Calculated properties

CaScIrO6 (P-31c) by r²SCAN → bulk modulus 102 GPa
HfPt7 (Fm-3m) by GFN1-xTB (tight binding) → bulk modulus 149 GPa